First-principles data

According to DFT (r2SCAN), cubic Laves phase Ir₂Y has a magnetic moment per atom of 0.00 μB per atom.
At the r2SCAN+U level, F₅OV₂ (P1, triclinic) shows a magnetic moment per atom of 0.12 μB per atom.
At the DFT (r2SCAN) level, Au₂GdLi (P6₃/mmc, hexagonal) shows a magnetic moment per atom of 0.00 μB per atom.
At the r2SCAN+U+rVV10 level, MnCl₂·H₂O (Pnma, orthorhombic) shows a magnetic moment per atom of 0.00 μB per atom.
According to optB88-vdW, Al₂Fe₇ (P3̄m1, trigonal) (under biaxial strain of +2.4% in the (0001) plane) has a magnetic moment per atom of 1.71 μB per atom.
According to DFT (r2SCAN), MgSeTeZn (R3m, rhombohedral) has a magnetic moment per atom of 0.00 μB per atom.
According to r2SCAN+rVV10, Au₂MgS₂ (P3₁21, trigonal) has a magnetic moment per atom of 0.00 μB per atom.
According to r2SCAN+U, Bi3V16O32 (P1) has a magnetic moment per atom of 0.45 μB per atom.
At the DFT (r2SCAN) level, low-temperature orthorhombic La₂NiO₄ shows a magnetic moment per atom of 0.29 μB per atom.
At the r2SCAN+rVV10 level, La2AuP2O (C2/m) shows a magnetic moment per atom of 0.00 μB per atom.
According to DFT (PBEsol), NpCuPO (P4/nmm) (+0.8% uniaxial strain along [001]) has a magnetic moment per atom of 0.76 μB per atom.
According to TASK, Ag₃IrPt₄ (P3m1, trigonal) has a magnetic moment per atom of 0.26 μB per atom.
At the r2SCAN+U level, β-silver molybdate shows a magnetic moment per atom of 0.00 μB per atom.
At the DFT (r2SCAN) level, O₆OsY₂ (P4₂/mnm, tetragonal) (remark: the magnetic order is undecided) shows a magnetic moment per atom of 0.22 μB per atom.
At the DFT (r2SCAN) level, CrMn₂Mo₂O₁₂ (Pbcn, orthorhombic) shows a magnetic moment per atom of 0.00 μB per atom.
According to DFT (r2SCAN), Cu₈MnZn₂ (P1̄, triclinic) has a magnetic moment per atom of 0.00 μB per atom.